compound; symmetry; method; result
K2IrBr4F2; C2/m, no. 12; r²SCAN+rVV10; "energy above hull 26 meV/atom; cohesive energy 3.42 eV/atom; density 4.54 g/cm³; formation energy with spin-orbit coupling -1.531 eV/atom"
CuNbAl2; P4/mmm, no. 123; PET-OMat-S (machine-learned potential); volume 15.1 Å³/atom